Calculated properties

crystal; symmetry; functional; result
Nb8Fe; Fmmm; DFT-r2SCAN; unit-cell volume (Z = 4) 615.6 Å³
Ce2CoGe (cerium cobalt germanide); Amm2, No. 38; DFT-r2SCAN; "unit-cell volume 181.1 Å³; number of formula units Z 2"
ordered CaGa0.5Al0.5; Cmcm, No. 63; HSE12s; "unit-cell volume 404.4 Å³; number of atoms in the cell 16"
rhenium triboride; R-3m, No. 166; DFT (LDA); "unit-cell volume (hexagonal axes) 210.7 Å³; number of atoms in the cell 24; volume per atom 8.780 Å³"